First-principles data

Task: estimate the r²SCAN result for Ba8PdPtAu2 (space group P2/m).
Answer: plasma frequency 1.98 eV, rms Fermi velocity 3.57 ×10⁵ m/s, resistivity times mean free path 46.1 ×10⁻¹⁶ Ω m², lowest plasma frequency 1.92 eV, highest plasma frequency 2.09 eV and resistivity times mean free path along best axis 42.1 ×10⁻¹⁶ Ω m²

Task: estimate the N12 result for orthorhombic Cd3MgO4 (space group Cmmm) (Immm order).
Answer: energy relative to the Cmmm order -0.052 meV/atom